C₁₉H₁₉NO [No. 9]; r2SCAN+rVV10; number of electrons in occupied 2p states per N atom 3.6; centre of gravity of the occupied N 2p states with respect to the top of the valence band -3.45 eV
Ca3MgSe4 [Pm-3m]; PET-OMAD-S (machine-learned potential); V/N 24 Å³/atom
Zn₃Au₂Pt [No. 15]; r2SCAN meta-GGA; V/N 15 Å³/atom
a-SiAlOxNy (Si:Al = 67:33, O:N = 68:32); a learned potential; ρ 2.706 g/cm^3; number density 80.875 atoms/nm³; average cation coordination 4.084